Computed values

Formula, Symmetry, Functional, Valence-band hole effective mass at an angle of 10° to a [m_e], Hole effective mass at 10° from the normal to the ab plane [m_e], "b-axis hole mass mh,b [m_e]"
BaLaBr5, C2/c, r2SCAN+rVV10, 0.70, 1.4, 3.2